## SrBrCl [P2_1/m]
r2SCAN+rVV10 shifted to the HSE06 gap results
onset of direct absorption at 1 per μm: 6.34 eV
calculated onset above band gap: 0.07 eV
onset of direct absorption at 10 per μm: 6.74 eV
direct absorption at 589 nm: 0.00 per μm
efficiency of an ideal solar cell 0.5 μm thick by direct absorption: 0.0 %

## CoSO4 [I-4]
r2SCAN+U shifted to the HSE06 gap results
onset of direct absorption at 1 per μm: 5.34 eV
calculated onset above band gap: 0.10 eV
onset of direct absorption at 10 per μm: 6.15 eV
direct absorption at 589 nm: 0.00 per μm
efficiency of an ideal solar cell 0.5 μm thick by direct absorption: 0.0 %

## PbMg(BO3)2 [R-3]
r2SCAN shifted to the HSE06 gap results
onset of direct absorption at 1 per μm: 3.85 eV
calculated onset above band gap: 0.27 eV
onset of direct absorption at 10 per μm: 4.37 eV
direct absorption at 589 nm: 0.00 per μm
efficiency of an ideal solar cell 0.5 μm thick by direct absorption: 0.1 %

## BaGaSbO5 [C2/c]
r2SCAN shifted to the HSE06 gap results
onset of direct absorption at 1 per μm: 4.09 eV
calculated onset above band gap: 0.36 eV
onset of direct absorption at 10 per μm: 4.98 eV
direct absorption at 589 nm: 0.00 per μm
efficiency of an ideal solar cell 0.5 μm thick by direct absorption: 0.0 %